IrRh2O6 (space group Pnnm, orthorhombic) by DFT (r2SCAN) => interband contribution to ε2 at 0.5 eV 20, interband contribution to ε2 at 0.75 eV 19, interband contribution to ε2 at 1 eV 16, interband contribution to ε2 at 1.25 eV 11, interband contribution to ε2 at 1.5 eV 9.4, interband contribution to ε2 at 2 eV 5.7
WCrRh6 (space group P4/mmm) by DFT (r2SCAN) => W 5d contribution to N(EF) in states per eV per W atom 0.50, Cr 3d contribution to N(EF) in states per eV per Cr atom 1.27, Rh 4d contribution to N(EF) in states per eV per Rh atom 0.68
Ca2MnWN4 (space group Pmn21), at 300 K by DFT (r2SCAN) => median phonon mean free path for heat conduction 61 nm, median group speed of heat-conducting phonon modes 2.9 km/s, median relaxation time τ of the heat carriers 18 ps
IrRuNiNb (space group Pmmm, orthorhombic) by DFT (r2SCAN) => real part of the relative permittivity at 633 nm 12, imaginary part of the dielectric function at 633 nm 48